First-principles data

NpOCl4 in I4/m, #87, T = 300 K / r²SCAN+rVV10 / a-axis κ_ph within one 100 nm crystallite 0.55 W m⁻¹ K⁻¹ / κ_L along b in a single 100 nm grain 0.55 W m⁻¹ K⁻¹ / intragranular κ_lat along the c axis (grain size 100 nm) 4.2 W m⁻¹ K⁻¹
InMoO4 in P21/c / r²SCAN+U / rms vibrational amplitude of In in the a direction at 298 K 0.075 angstrom / rms vibrational amplitude of In in the b direction at 298 K 0.064 angstrom / root mean square atomic displacement (In, ∥ c, 298 K) 0.069 angstrom / rms vibrational amplitude of Mo in the a direction at 298 K 0.060 angstrom / rms vibrational amplitude of Mo in the b direction at 298 K 0.058 angstrom / root mean square atomic displacement (Mo, ∥ c, 298 K) 0.058 angstrom